## lithium hexafluorogermanate in No. 136, mobile holes (h⁺)
HSE06+SOC results
Seebeck coefficient S at T = 900 K and doping concentration 1e+18 cm⁻³: 815 μV/K
Seebeck coefficient S at T = 900 K and doping concentration 1e+19 cm⁻³: 617 μV/K
Seebeck coefficient S at T = 900 K and doping concentration 1e+20 cm⁻³: 419 μV/K
Seebeck coefficient S at T = 900 K and doping concentration 1e+21 cm⁻³: 228 μV/K